DFT results

Task: estimate the r2SCAN with HSE06 band edges result for the Ti vacancy in Mg4TiN4 (space group #2).
Answer: zero phonon line (hole capture at charge +1) 1.26 eV, relaxation energy (hole capture at charge +1) 0.72 eV, mean phonon energy (hole capture at charge +1) 92 meV, lower bound on the Huang Rhys factor (hole capture at charge +1) 7.8 and classical barrier to nonradiative capture (hole capture at charge +1) 0.10 eV

Task: estimate the r2SCAN+rVV10 result for Ba2IrO5 (space group #62).
Answer: largest atomic moment 1.01 μB, magnetisation 0.00 T and lead of parallel spins over the best other order -66 meV per magnetic atom

Q: What does phonons at Γ and the response to a field (r2SCAN) give for In16O17 (space group #38)?
A: The static permittivity, as AMSET was given it is 10.5 and the polar phonon's effective energy is 60 meV.

Q: What does r2SCAN+rVV10 give for Rb2ZnSeS (space group #11)?
A: The energy above hull is 109 meV/atom, the cohesive energy is 2.96 eV/atom and the density is 3.57 g/cm³.

Q: What does r2SCAN+rVV10 with HSE06 band edges give for interstitial Au in RbAuBr4 (space group #14) (remark: further charges may be stable)?
A: The transition level above valence band (+2/+1) is 0.05 eV and the transition level below conduction band (+2/+1) is 2.38 eV.

Task: estimate the DFT (r2SCAN) result for the 121Sb Mössbauer effect in LaIrSbO (space group #129).
Answer: isomer shift against InSb (Sb) 1.42 mm/s, quadrupole coupling (Sb) 4.26 mm/s, field gradient Vzz (Sb) -9.72 ×10²¹ V/m² and field gradient's asymmetry (Sb) 0.00

Q: What does r2SCAN with HSE06 band edges give for W5Si3/InAs(001) (remark: this method failed its lab check)?
A: The electron barrier is -0.29 eV and the hole barrier is 0.53 eV.

Q: What does HSE06+D3 give for scheelite-type PbMoO4 (remark: D3 may have made this false)?
A: The formation energy is -1.77 eV/atom.
In experiments on it, the formation enthalpy is -1051.9 kJ/mol (wulfenite, 298.15 K).

Task: estimate the DFT (r2SCAN) result for ZnHfO3(11-26) surface (space group #167).
Answer: surface energy 1.38 J/m2

Task: estimate the DFT (r2SCAN) result for Am2Nb2O7 (space group #36).
Answer: formation energy -3.08 eV/atom

Q: What does r2SCAN shifted to the HSE06 gap give for Mg2MnSc3S8 (space group #12)?
A: The refractive index at 589 nm (at 5° from a) is 2.09, the refractive index at 589 nm (along b) is 2.27 and the refractive index at 589 nm (nearly perpendicular to the ab plane) is 2.47.

Q: What does r2SCAN shifted to the HSE06 gap give for NaGaSiS4 (space group #63)?
A: The refractive index at 589 nm (along a) is 2.08, the refractive index at 589 nm (along b) is 2.23 and the refractive index at 589 nm (along c) is 2.24.